Simulation summary

Within DFT-r2SCAN, TiPt$_5$Si [P4/mmm] is found to have a ρ$_{calc}$ of 16.39 g/cm3, an energy relative to competing phases of -29 meV/atom, a crystal binding energy relative to isolated atoms of 6.29 eV per atom and a total DOS at the Fermi energy of 0.20 per eV per atom. beryllium perrhenate (BeRe$_2$O$_8$) [P-3m1] was studied in vdW-DF3-opt2, where its ρ$_{calc}$ equals 5.51 g/cm3 and its energy relative to competing phases equals 33 meV/atom. Within DFT-r2SCAN, dititanium nitride (Ti$_2$N) [P4/nmm] is found to have a ρ$_{calc}$ of 4.98 g/cm3, an energy relative to competing phases of 86 meV/atom, a crystal binding energy relative to isolated atoms of 6.09 eV per atom and a total DOS at the Fermi energy of 0.46 per eV per atom. Experiment gives Ti2N (P42/mnm) a density of 4.913 g/cm³ (X-ray density). HoVO4 [I41/a] was studied in DFT-PBEsol, where its ρ$_{calc}$ equals 6.76 g/cm3 and its energy relative to competing phases equals 25 meV/atom. PtNi$_2$In$_4$ [R-3m] was studied in DFT-r2SCAN, where its ρ$_{calc}$ equals 9.501 g/cm3, its mean nearest-neighbor separation equals 2.627 Å, its cell parameter a equals 4.157 Å, its lattice parameter c equals 27.04 Å and its average In-site bond length (first coordination sphere) equals 2.861 Å. Hf$_3$CoPt$_2$Sn$_3$ [Imm2] was studied in DFT-r2SCAN, where its ρ$_{calc}$ equals 12.05 g/cm3, its energy relative to competing phases equals 18 meV/atom, its crystal binding energy relative to isolated atoms equals 5.83 eV per atom and its total DOS at the Fermi energy equals 0.61 per eV per atom. Nb$_2$O$_5$-Ta$_2$O$_5$-HfO$_2$ glass (molar ratio 47.6:42.9:9.5) was studied in r2SCAN+rVV10 (remark: a learned potential made the glass), where its volumetric mass density equals 5.675 g/cm3, its Young's modulus (Y) equals 74.9 GPa, its average number of nearest neighbors per cation equals 5.58, its mean bond distance equals 1.959 Å and its energy of formation equals -2.95 eV per atom. NbCo$_2$Si [Fm-3m] was studied in DFT-r2SCAN, where its ρ$_{calc}$ equals 7.903 g/cm3, its mean nearest-neighbor separation equals 2.535 Å, its cell parameter a equals 5.855 Å and its mean bond length between the Si site and its 8 nearest neighbours equals 2.535 Å. Within DFT-r2SCAN, BaSr$_3$Ir$_2$O$_9$ [P-3m1] is found to have a ρ$_{calc}$ of 6.591 g/cm3, a mean nearest-neighbor separation of 2.126 Å, a cell parameter a of 5.681 Å, a lattice parameter c of 8.372 Å, an average distance from Ba to its 6 nearest neighbors of 2.561 Å and an average distance from Sr to its 6 nearest neighbors of 2.755 Å. CsHgBi [P2$_1$/m] was studied in DFT-r2SCAN, where its ρ$_{calc}$ equals 6.41 g/cm3 and its crystal binding energy relative to isolated atoms equals 1.50 eV per atom. Within DFT-r2SCAN, Mn4Pd3Ni [P4/mmm] is found to have a ρ$_{calc}$ of 8.634 g/cm3, a mean nearest-neighbor separation of 2.643 Å, a cell parameter a of 2.953 Å, a lattice parameter c of 13.18 Å and a mean bond length between the Pd site and its 8 nearest neighbours of 2.696 Å. Within r2SCAN+rVV10, thorium nitride chloride (ThNCl) [P4/nmm] is found to have a ρ$_{calc}$ of 8.10 g/cm3, an energy relative to competing phases of -327 meV/atom and a crystal binding energy relative to isolated atoms of 6.67 eV per atom.